[optB86b-vdW] Y2InGe2 (P4/mbm): conventional cell volume (10 atoms) = 225.4 Å³
[PBE] CdMgSSe (R3m): conventional cell volume (hexagonal axes) = 315.4 Å³, number of formula units Z = 3